* Cs2AuSbCl6 (Fm-3m, cubic): r2SCAN+rVV10 unit cell volume (Z = 4) 1194 Å³